Computed values

Q: What does DFT (PBEsol) give for W2GeSi3 in Cmmm, no. 65?
A: The volume of the unit cell is 331.1 Å³ and the number of formula units Z is 4.